{"compound": "tetragonal Ga4Pr9", "space_group": "I4/m", "method": "r2SCAN meta-GGA", "bulk modulus [GPa]": 44}
{"compound": "TaVO5(100)/Ta2O5(100) heterojunction", "method": "r2SCAN+rVV10 with HSE06 band edges", "valence band lineup (TaVO5 measured from Ta2O5) [eV]": -1.36, "conduction band lineup (TaVO5 measured from Ta2O5) [eV]": -2.55}
{"compound": "foordite (tin niobate)", "system": "-3.6% [100] uniaxial strain", "method": "r2SCAN+D3(BJ)", "lowest q = 0 optical phonon frequency ν_opt (minus sign if imaginary) [cm⁻¹]": 65.94, "mean clamped-ion dielectric constant": 6.341, "zero-frequency electronic refractive index (directional average)": 2.518}
{"compound": "Na5Tb4Si4O16F", "space_group": "I-4", "method": "r2SCAN meta-GGA", "maximum thickness-shear electromechanical coupling coefficient k² [%]": 0.6, "max. e31,f (clamped film) [C m⁻²]": 0.33, "maximum harvesting FOM (e31,f)²/(ε_0ε_r) [GPa]": 0.92}